Calculations on the As_Sb–Sb_As double antisite in ordered InSb0.75As0.25 (P-43m) (charge: 0) with r2SCAN+rVV10 yield a close anti-site pair energy of -0.12 eV.
Calculations on the O_Se–Se_O double antisite in Nd2O2Se (P-3m1) (charge: 0) with r2SCAN yield a close anti-site pair energy of 3.75 eV.
Calculations on the Cu_Sb–Sb_Cu double antisite in CuHoSb2 (P4/nmm) (charge: 0) with r2SCAN yield a close anti-site pair energy of 3.06 eV.
Calculations on the Gd_Ru–Ru_Gd double antisite in RuGd3O7 (Cmc2_1) (charge: 0) with r2SCAN yield a close anti-site pair energy of 2.36 eV.